DFT results

Calculations on BaPdGa in P4/nmm with GGA-PBEsol yield a cell volume per atom of 26.9 Å³ per atom.